Simulation summary

ZrMgTeO6 in P-31c, No. 163, at 300 K; DFT (r2SCAN); lattice thermal conductivity κL in the a direction 4.9 W m-1 K-1; κL along b 4.9 W m-1 K-1; κL along c 3.0 W m-1 K-1